Within r²SCAN, the Mössbauer hyperfine parameters of 121Sb in La6Sb4O12Se3 [Fd-3m, cubic] is found to have a Sb Mössbauer isomer shift with respect to InSb of -3.51 mm/s, a Sb quadrupole coupling constant of 14.91 mm/s, a V_zz(Sb) of -34.0 ×10²¹ V/m² and a (V_xx − V_yy)/V_zz at the Sb site of 0.00.

Within r²SCAN, the Er-Mn-Al compound ErMn4Al8 [I4/mmm, tetragonal] is found to have a Drude plasma energy ħΩ_p of 2.61 eV, a square root of the mean-square Fermi velocity of 3.72 ×10⁵ m/s, an electrical resistivity times electron MFP of 28.3 ×10⁻¹⁶ Ω m², a lowest plasma frequency ω_p of 2.31 eV, an ω_p,max of 3.13 eV and a ρλ product along the best axis of 19.4 ×10⁻¹⁶ Ω m².

amorphous 62.6In2O3–37.4ZnO (mol%) was studied in r²SCAN+rVV10 (remark: a learned potential made the glass), where its mass density equals 6.67 g/cm3.

Y4NiRh3 [Pmmm] was studied in r²SCAN, where its average atomic basin volume of yttrium from Bader analysis equals 14.8 Å³, its average atomic basin volume of nickel from Bader analysis equals 22.1 Å³ and its average atomic basin volume of rhodium from Bader analysis equals 25.6 Å³.

Within r²SCAN with HSE06 band edges, La on Ba's site in Ba2SrWO6 [R-3] (remark: further charges may be stable) is found to have an E_ZPL (hole capture, initial charge 0) of 3.83 eV, a relaxation energy E_rel (hole capture, initial charge 0) of 0.92 eV, an average phonon energy for hole capture in charge state 0 of 74 meV, a lower limit of the Huang-Rhys parameter for hole capture at q = 0 of 12.4, a classical barrier height E_b for nonradiative h⁺ capture at q = 0 of 2.31 eV and a PL peak position for radiative hole capture by the 0 charge state of 2.91 eV.

Within r²SCAN, V2SiO4 [Imma, orthorhombic] is found to have a bulk modulus of 188 GPa.

Pnna SnWO4(100) with an I-42m Zr3GeO8(101) overlayer was studied in r²SCAN+rVV10 with HSE06 band edges, where its VBO (Zr3GeO8 − SnWO4) equals -1.95 eV and its CBO (Zr3GeO8 − SnWO4) equals 1.99 eV.

Within r²SCAN+U, magnetoplumbite-type strontium hexaferrite (remark: the highest of several in any direction; with HSE06's ε∞) is found to have a wavenumber of the LO mode at the zone centre of 716 cm-1.

tantalum zinc nitride (Ta3Zn2N) [P4132, cubic] was studied in r²SCAN, where its enthalpy of formation equals -0.62 eV/atom.

Within r²SCAN, AgRhTeO6 [P-31c, trigonal] is found to have an Ag phonon band center of 116 cm-1, a Rh phonon band center of 249 cm-1, a Te phonon band center of 216 cm-1 and an O phonon band center of 433 cm-1.

calcium indium antimonide (Ca5In2Sb6) [Pbam, orthorhombic] was studied in r²SCAN and r²SCAN+rVV10, where its low-frequency dielectric constant equals 19.6.

HfCrGa2 [Pnma] was studied in r²SCAN, where its magnetic moment per atom equals 0.00 μB/atom.

Ce2Br5F2 [Cmmm] was studied in r²SCAN+U, where its Fermi-level DOS projected onto Ce 5d orbitals (per eV per Ce atom) equals 0.011, its Fermi-level DOS projected onto Ce 4f orbitals (per eV per Ce atom) equals 3.75, its Fermi-level DOS projected onto Br 4p orbitals (per eV per Br atom) equals 0.16 and its Fermi-level DOS projected onto F 2p orbitals (per eV per F atom) equals 0.001.

Sr6TeSe2S3 [C2/m] (at 600 K) was studied in r²SCAN+rVV10, where its median MFP of heat-carrying phonons equals 21 nm, its κ-weighted median phonon speed equals 2.3 km s⁻¹ and its τ_median of heat-conducting phonons equals 8.6 ps.

the Ba-Ga-Al compound Ba2Ga3Al5 [Ibam, orthorhombic] was studied in r²SCAN, where its interband ε_2 at 3 eV equals 18 and its interband ε_2 at 5 eV equals 4.6.

Within r²SCAN with HSE06 band edges, the V(O) defect in dibarium trisilicate (Ba2Si3O8) [P21/c, monoclinic] (lattice site 4e (0.23, 0.23, 0.48), growth environment where the defect forms most readily) (remark: further charges may be stable) is found to have a defect formation energy E^f for a mid-gap Fermi level of 1.20 eV.